DFT results

Crystal & Symmetry & Method & Remark & Result \\
\hline
Ta$_{3}$RuN & Cmcm, orthorhombic & DFT (r2SCAN) & - & energy above the convex hull 79 meV atom⁻¹; E$_{coh}$ 7.70 eV atom⁻¹; DOS(E$_{F}$) 0.57 per eV per atom; unrenormalised electronic heat capacity coefficient 6.65 mJ/(mol K²); D$_{calc}$ 15.12 g/cm³; spin-orbit-corrected formation energy per atom -0.720 eV atom⁻¹ \\
melt-quenched amorphous titanium silicon lanthanum hafnium oxide (Si/(Ti+Si+La+Hf) = 0.2, La/(Ti+Si+La+Hf) = 0.14, Hf/(Ti+Si+La+Hf) = 0.06) & - & r²SCAN+rVV10 & a learned potential made the glass & vibrational entropy (300 K) 2.10 k_B per atom; zero-point energy per atom 78.2 meV atom⁻¹ \\